r²SCAN gives rhombohedral PbMgF6 (No. 148) an isochoric specific heat at 298 K of 0.485 J/(g K).